DFT results

Task: estimate the r2SCAN result for NbPdP2 [Pnma].
Answer: density of electronic states at ε_F 0.22 per eV per atom

Task: estimate the r2SCAN+rVV10 result for Cu2MoTe4 [I-42m].
Answer: CBM effective mass 1.10 mₑ

Q: What does r2SCAN+rVV10 shifted to the HSE06 gap give for Cs2Ga6Ge3Te14 [P-3m1]?
A: The computed E_onset − E_g is 0.83 eV, the absorption threshold for vertical transitions at α = 10 μm⁻¹ is 2.44 eV, the 589 nm absorption coefficient due to k-conserving transitions is 3.6 per μm and the ideal PCE at 0.5 μm absorber thickness (direct transitions only) is 13.5 %.

Q: What does r2SCAN give for NdIr2Si2 [P4/nmm]?
A: The ε_2 at 0.5 eV excluding the intraband (Drude) term is 40, the ε_2 at 0.75 eV excluding the intraband (Drude) term is 33, the ε_2 at 1 eV excluding the intraband (Drude) term is 34, the ε_2 at 1.25 eV excluding the intraband (Drude) term is 26, the ε_2 at 1.5 eV excluding the intraband (Drude) term is 19 and the ε_2 at 2 eV excluding the intraband (Drude) term is 14.